Calculated properties

r²SCAN run on KRhS₂ (space group P3̄m1) (remark: doubtful: two programs disagree under PBEsol) finished: mean lattice thermal conductivity at 300 K = 13.78 W/(m K), mean lattice thermal conductivity at 300 K with a single isotope of each element = 14.01 W/(m K)